Simulation summary

ScIr2Si2 (I4/mmm); r2SCAN; atomic volume 15.6 A^3/atom
CsPbRhCl₆ (P312, trigonal); r2SCAN+rVV10; occupied Rh 4d band centre relative to the VBM -2.24 eV; number of electrons in occupied 3p states per Cl atom 5.4; occupied Cl 3p band centre relative to the VBM -2.62 eV
Zn₅Se₄Te (I4̄m2, tetragonal), (100) biaxial strain, ε = +2%; Stillinger-Weber (force field); lowest optical phonon frequency at Γ (imaginary shown as negative) 55.98 cm⁻¹
FePd₈ (I4/mmm, tetragonal), spin-restricted; PBEsol; atomic volume 14.1 A^3/atom